Calculated properties

1. wurtzite cadmium(II) telluride: r²SCAN+SOC unit-cell volume 141.1 Å³, number of formula units Z 2
2. Li-Ag compound LiAg7 (No. 225): PBE unit-cell volume (Z = 4) 560.1 Å³
3. Au-Cu compound Au2Cu (No. 129): HSEsol unit-cell volume (Z = 2) 90.89 Å³, volume per atom 15.15 Å³
4. MnBiSbO6 (No. 149): PBEsol (remark: doubtful) unit-cell volume 106.6 Å³, number of atoms in the cell 9, volume per atom 11.84 Å³
5. nickel tin tantalum oxide Ni7SnTa16O48 (No. 12): r²SCAN+U unit-cell volume (Z = 2) 1640 Å³
6. CsPaH2F8 (No. 147): r2SCAN unit-cell volume 198.2 Å³, number of atoms in the cell 12
7. Nb3GeN (No. 63): r2SCAN unit-cell volume (20 atoms) 289.6 Å³, volume per atom 14.48 Å³
8. Mn2FeBr3Cl3 (No. 31): r²SCAN+U unit-cell volume 438.5 Å³, number of atoms in the cell 18